Calculated properties

We ran r2SCAN on Eu$_3$Ge$_5$ (Cmcm, No. 63) and found that its elastic modulus c$_{11}$ is 105 GPa, its elastic modulus c$_{12}$ is 28.6 GPa, its elastic modulus c$_{13}$ is 19.7 GPa, its elastic modulus c$_{22}$ is 95.1 GPa, its elastic modulus c$_{23}$ is 25.0 GPa and its elastic modulus c$_{33}$ is 119 GPa.

We ran r²SCAN+rVV10 with HSE06 band edges on F substituting for Te in Ga$_2$Te$_5$ (Cmc2$_1$, No. 36) (lattice site 4a (0 0.14 0.57), growth environment most favourable for its incorporation) and found that its defect formation energy of the +1 charge state for E$_F$ at the valence band edge is 0.53 eV, its defect formation energy of the 0 charge state for E$_F$ at the valence band edge is 1.41 eV and its defect formation energy of the -1 charge state for E$_F$ at the valence band edge is 1.98 eV.

We ran r2SCAN on Y$_3$GaN (Pm$\bar{3}$m, No. 221) and found that its shortest Y–N bond length is 2.37 Å and its shortest Y–Ga bond length is 3.35 Å.

When Fm$\bar{3}$m Cu (110) with an I4$_1$md TaAs (001) overlayer, lattice match 3 is calculated with r²SCAN+rVV10, the shortest film–substrate distance is 2.49 Å.

When a vacant O site in lithium niobate-type ZnGeO$_3$ is calculated with r²SCAN with HSE06 band edges (remark: further charges may be stable), the charge-state transition level (+2/0) referenced to the VBM is 2.73 eV and the charge-state transition level (+2/0) under the CBM is 0.94 eV.

We ran r²SCAN + spin-orbit coupling on CuInZrSe$_2$S (Cmcm, No. 63) (remark: The undoped crystal's own electrons and holes change the coefficient by 10 μV/K or more up to 10¹⁸ per cm³ at 600 K and up to 10¹⁹ at 900 K, and the second set's often at heavier doping and lower temperature too. Those values hang on the gap, and on giving electrons and holes the same relaxation time. r2SCAN usually makes a gap too narrow. HSE06 gives these bands a gap of 0.79 eV) and found that its intrinsic c-axis thermopower at room temperature is 394 μV K⁻¹, its intrinsic c-axis thermopower at 600 K is 359 μV K⁻¹ and its intrinsic c-axis thermopower at 900 K is 310 μV K⁻¹.

We ran HSE06 on Bi$_2$O$_2$Se (I4/mmm, No. 139) ((100) biaxial strain, ε$_∥$ = +3%, ε$_⊥$ = 0) and found that its mean nearest-neighbour distance is 2.527 Å, its shortest bond length from O to its first coordination sphere is 2.317 Å and its maximum distance from O to its first-shell neighbors is 2.348 Å.

When Cs$_3$Cr$_2$H$_9$ (P6$_3$/mmc, No. 194) is calculated with r2SCAN, the principal component of the electric field gradient at the chromium site is -2.52 ×10²¹ V/m², the chromium electric field gradient (EFG) asymmetry parameter is 0.00, the absolute value of the nuclear quadrupole coupling constant of chromium is 9.13 MHz and the highest zero-field quadrupole resonance frequency of the Cr nuclei is 4.56 MHz.

We ran HSE06 on Y on Al's site next to Zn on Al's site in wurtzite AlN (P63mc) and found that its charge-state transition level (+1/0) referenced to the VBM is 0.18 eV, its donor ionization energy (+1/0) is 5.42 eV, its acceptor ionization energy (0/−1) is 1.07 eV and its charge-state transition level (0/−1) under the CBM is 4.52 eV.

When TiRuCoCu (Pmmm) is calculated with PBEsol, the orbital moment of the most magnetic element is 0.076 μ_B.

When pentaerythritol (C$_5$H$_{12}$O$_4$) is calculated with HSE06, the effective mass of electrons is 0.81 m0.

When Tl$_4$F$_3$Br (Pmmm, No. 47) is calculated with WC, the effective mass of electrons is 0.37 m0.

We ran r²SCAN+rVV10 on ordered Mg$_{0.5}$Hg$_{0.5}$Cl (R$\bar{3}$m, No. 166) and found that its formation energy per atom is -1.58 eV/atom.

When AgNi$_2$TeO$_6$ (P1, No. 1) (T = 600 K) is calculated with r²SCAN+U, the frequency below which phonons contribute 50% of κ$_L$ in 100 nm grains is 68 cm^-1 and the frequency below which phonons contribute 90% of κ$_L$ in 100 nm grains is 151 cm^-1.

We ran r2SCAN on La2WN4 (Fddd) and found that its average on-site force constant of La is 157 N/m, its average on-site force constant of W is 792 N/m and its average on-site force constant of N is 230 N/m.

When Sr$_2$Sn (Fm$\bar{3}$m, No. 225) is calculated with SCAN, the calculated direct gap E$_g$,dir is 0.676 eV.